DFT results

## Pd5Sb [C2/m]
r2SCAN results
volume-normalized absorption cross section of a small nanosphere in water (400–700 nm): 20 μm²/μm³
volume-normalized absorption cross section of a small nanosphere in water (700–1350 nm): 4.3 μm²/μm³

## ordered Mg1.5Zn1.5Pd [#63]
r2SCAN results
volume-normalized absorption cross section of a small nanosphere in water (400–700 nm): 20 μm²/μm³
volume-normalized absorption cross section of a small nanosphere in water (700–1350 nm): 2.2 μm²/μm³

## Ba3AuIn3Ge2 [P-62m]
r2SCAN results
volume-normalized absorption cross section of a small nanosphere in water (400–700 nm): 16 μm²/μm³
volume-normalized absorption cross section of a small nanosphere in water (700–1350 nm): 3.8 μm²/μm³

## AsS5Y6 [#12]
r2SCAN results
volume-normalized absorption cross section of a small nanosphere in water (400–700 nm): 48 μm²/μm³
volume-normalized absorption cross section of a small nanosphere in water (700–1350 nm): 3.8 μm²/μm³

## Au3BiSr2Zn4 [#115]
r2SCAN results
volume-normalized absorption cross section of a small nanosphere in water (400–700 nm): 19 μm²/μm³
volume-normalized absorption cross section of a small nanosphere in water (700–1350 nm): 4.6 μm²/μm³

## AgPd7Se2 [#139]
r2SCAN results
volume-normalized absorption cross section of a small nanosphere in water (400–700 nm): 18 μm²/μm³
volume-normalized absorption cross section of a small nanosphere in water (700–1350 nm): 5.5 μm²/μm³

## B3NiTa [#63]
r2SCAN results
volume-normalized absorption cross section of a small nanosphere in water (400–700 nm): 13 μm²/μm³
volume-normalized absorption cross section of a small nanosphere in water (700–1350 nm): 4.8 μm²/μm³

## CoGa5Hf [#123]
r2SCAN results
volume-normalized absorption cross section of a small nanosphere in water (400–700 nm): 11 μm²/μm³
volume-normalized absorption cross section of a small nanosphere in water (700–1350 nm): 5.6 μm²/μm³

## CuPd6Zr [#123]
r2SCAN results
volume-normalized absorption cross section of a small nanosphere in water (400–700 nm): 10 μm²/μm³
volume-normalized absorption cross section of a small nanosphere in water (700–1350 nm): 5.4 μm²/μm³

## Au2HfZn8 [#71]
r2SCAN results
volume-normalized absorption cross section of a small nanosphere in water (400–700 nm): 11 μm²/μm³
volume-normalized absorption cross section of a small nanosphere in water (700–1350 nm): 3.4 μm²/μm³

## Ga5Sr3 [#63]
r2SCAN results
volume-normalized absorption cross section of a small nanosphere in water (400–700 nm): 11 μm²/μm³
volume-normalized absorption cross section of a small nanosphere in water (700–1350 nm): 4.3 μm²/μm³

## Ca4Pd3Zn [Pmm2]
r2SCAN results
volume-normalized absorption cross section of a small nanosphere in water (400–700 nm): 31 μm²/μm³
volume-normalized absorption cross section of a small nanosphere in water (700–1350 nm): 6.7 μm²/μm³

## Ir2Mg3PdY3 [#189]
r2SCAN results
volume-normalized absorption cross section of a small nanosphere in water (400–700 nm): 17 μm²/μm³
volume-normalized absorption cross section of a small nanosphere in water (700–1350 nm): 4.5 μm²/μm³

## Zr5Ni [Cm]
r2SCAN results
volume-normalized absorption cross section of a small nanosphere in water (400–700 nm): 13 μm²/μm³
volume-normalized absorption cross section of a small nanosphere in water (700–1350 nm): 4.1 μm²/μm³

## LaMoP2Ru [#119]
r2SCAN results
volume-normalized absorption cross section of a small nanosphere in water (400–700 nm): 15 μm²/μm³
volume-normalized absorption cross section of a small nanosphere in water (700–1350 nm): 7.4 μm²/μm³

## Hf3Pt3Zn2 [#193]
r2SCAN results
volume-normalized absorption cross section of a small nanosphere in water (400–700 nm): 16 μm²/μm³
volume-normalized absorption cross section of a small nanosphere in water (700–1350 nm): 4.3 μm²/μm³

## PrSn2 [Cmmm]
r2SCAN results
volume-normalized absorption cross section of a small nanosphere in water (400–700 nm): 16 μm²/μm³
volume-normalized absorption cross section of a small nanosphere in water (700–1350 nm): 5.2 μm²/μm³

## Ni3Pt2Zn4 [#12]
r2SCAN results
volume-normalized absorption cross section of a small nanosphere in water (400–700 nm): 20 μm²/μm³
volume-normalized absorption cross section of a small nanosphere in water (700–1350 nm): 4.4 μm²/μm³

## TaPd5Au2 [I4/mmm]
r2SCAN results
volume-normalized absorption cross section of a small nanosphere in water (400–700 nm): 11 μm²/μm³
volume-normalized absorption cross section of a small nanosphere in water (700–1350 nm): 3.2 μm²/μm³

## Ca2Ni12Si7 [#174]
r2SCAN results
volume-normalized absorption cross section of a small nanosphere in water (400–700 nm): 21 μm²/μm³
volume-normalized absorption cross section of a small nanosphere in water (700–1350 nm): 5.5 μm²/μm³

## Ge3MgNi4Sr2 [#115]
r2SCAN results
volume-normalized absorption cross section of a small nanosphere in water (400–700 nm): 28 μm²/μm³
volume-normalized absorption cross section of a small nanosphere in water (700–1350 nm): 6.4 μm²/μm³

## Cu2In3La3 [#189]
r2SCAN results
volume-normalized absorption cross section of a small nanosphere in water (400–700 nm): 20 μm²/μm³
volume-normalized absorption cross section of a small nanosphere in water (700–1350 nm): 4.7 μm²/μm³

## Ba2CuGe2Si [#69]
r2SCAN results
volume-normalized absorption cross section of a small nanosphere in water (400–700 nm): 12 μm²/μm³
volume-normalized absorption cross section of a small nanosphere in water (700–1350 nm): 5.2 μm²/μm³

## C3Ta2Zr [#71]
r2SCAN results
volume-normalized absorption cross section of a small nanosphere in water (400–700 nm): 23 μm²/μm³
volume-normalized absorption cross section of a small nanosphere in water (700–1350 nm): 6.9 μm²/μm³

## ZrTi2C3 [P-3m1]
r2SCAN results
volume-normalized absorption cross section of a small nanosphere in water (400–700 nm): 13 μm²/μm³
volume-normalized absorption cross section of a small nanosphere in water (700–1350 nm): 6.0 μm²/μm³

## CaAg6Ga4 [P-6m2]
r2SCAN results
volume-normalized absorption cross section of a small nanosphere in water (400–700 nm): 20 μm²/μm³
volume-normalized absorption cross section of a small nanosphere in water (700–1350 nm): 2.7 μm²/μm³

## AlB4Ta [#191]
r2SCAN results
volume-normalized absorption cross section of a small nanosphere in water (400–700 nm): 11 μm²/μm³
volume-normalized absorption cross section of a small nanosphere in water (700–1350 nm): 4.9 μm²/μm³

## Hf5Ru6Al [Immm]
r2SCAN results
volume-normalized absorption cross section of a small nanosphere in water (400–700 nm): 9.5 μm²/μm³
volume-normalized absorption cross section of a small nanosphere in water (700–1350 nm): 3.6 μm²/μm³

## La2PtIn3 [P63/mmc]
r2SCAN results
volume-normalized absorption cross section of a small nanosphere in water (400–700 nm): 16 μm²/μm³
volume-normalized absorption cross section of a small nanosphere in water (700–1350 nm): 5.3 μm²/μm³

## Au5CuGa2 [#55]
r2SCAN results
volume-normalized absorption cross section of a small nanosphere in water (400–700 nm): 17 μm²/μm³
volume-normalized absorption cross section of a small nanosphere in water (700–1350 nm): 3.3 μm²/μm³

## Pt2Si2Tm [#139]
r2SCAN results
volume-normalized absorption cross section of a small nanosphere in water (400–700 nm): 22 μm²/μm³
volume-normalized absorption cross section of a small nanosphere in water (700–1350 nm): 5.8 μm²/μm³

## Al5LaRh2 [#71]
r2SCAN results
volume-normalized absorption cross section of a small nanosphere in water (400–700 nm): 21 μm²/μm³
volume-normalized absorption cross section of a small nanosphere in water (700–1350 nm): 5.5 μm²/μm³